DFT results

a diplatinum silicide (101) [I4/mmm]/beryllium silicon nitride (010) [Pna2_1] Schottky contact was studied in r2SCAN+rVV10 with HSE06 band edges (remark: this method failed a lab check: a barrier's change between two metals on one substrate), where its electron barrier equals 3.94 eV and its hole barrier equals 2.56 eV.
Hf2Ga3 on top of beryllium telluride (110) was studied in r2SCAN with HSE06 band edges (remark: this method failed its lab check), where its electron barrier equals 1.78 eV and its hole barrier equals 0.63 eV.
Pd5B2 on top of H-terminated diamond(001) was studied in r2SCAN with HSE06 band edges (remark: this method failed its lab check), where its electron barrier equals 4.86 eV and its hole barrier equals 0.44 eV.
molybdenum mononitride on top of 6H-SiC(000-1) was studied in r2SCAN with HSE06 band edges (remark: this method failed its lab check), where its electron barrier equals 1.17 eV and its hole barrier equals 1.74 eV.
amorphous Ta0.7La0.3O1.6N0.4 on GaN was studied in r2SCAN with hybrid band edges (remark: a learned potential made the glass; this method failed a lab check: barrier for electrons), where its electron barrier equals 0.973 eV.
beryllium(0001) deposited on gallium oxide (010) (β-gallia type) was studied in r2SCAN+rVV10 with HSE06 band edges, where its electron barrier equals 0.29 eV.
Within r2SCAN+rVV10 with HSE06 band edges, Cmcm ZrSi2(010) on Pm-3m SrMnO3(100) (remark: this method failed a lab check: a barrier's change between two metals on one substrate) is found to have an electron barrier of -0.0157 eV and a hole barrier of 1.97 eV.
Within r2SCAN+rVV10 with HSE06 band edges, a zirconium ditelluride (0001) [P-3m1]/vanadium pentoxide (001) [P2_1/m] Schottky contact (remark: this method failed a lab check: a barrier's change between two metals on one substrate) is found to have an electron barrier of 0.396 eV and a hole barrier of 2.44 eV.